Computed values

crystal & space group & method & unit-cell volume (12 atoms) [Å³] \\
\hline
V$_5$HfCN$_5$ & #156 & PET-OMAD-S (machine-learned potential) & 108.3 \\